Simulation summary

hybrid DFT (HSE06) run on V2Te (I4/mmm, No. 139) finished: unit cell volume (Z = 2) = 92.84 Å³
PET-OMat (a learned potential that was trained on PBE), at its own relaxed structure and not DFT's run on rhombohedral TiF3 (R-3c) (remark: in space group Pm-3m) finished: unit cell volume (hexagonal axes) = 370.3 Å³, number of formula units Z = 6, volume per atom = 15.43 Å³
PET-OMat-S (machine-learned potential) run on ZnTe (P42/mnm, No. 136) finished: unit cell volume (Z = 4) = 249.3 Å³
PBE+D3(BJ) run on MgZn2O3 (Ama2, No. 40) finished: unit cell volume (Z = 4) = 354.5 Å³, volume per atom = 14.77 Å³